We ran r2SCAN+SOC on NaCu2 in Fd-3m and found that its conventional cell volume (24 atoms) is 364.2 Å³.